[DFT-r2SCAN] Cs3AgF6 (I4/mmm): electron mass (in the ab plane) = 0.70 m_e, electron mass (along c) = 8.2 m_e